Calculated properties

With r2SCAN, we obtain for Ca2PtRhO6 [C2/m] an average phonon frequency of the Ca atoms of 225 cm-1, an average phonon frequency of the Pt atoms of 196 cm-1, an average phonon frequency of the Rh atoms of 255 cm-1 and an average phonon frequency of the O atoms of 456 cm-1.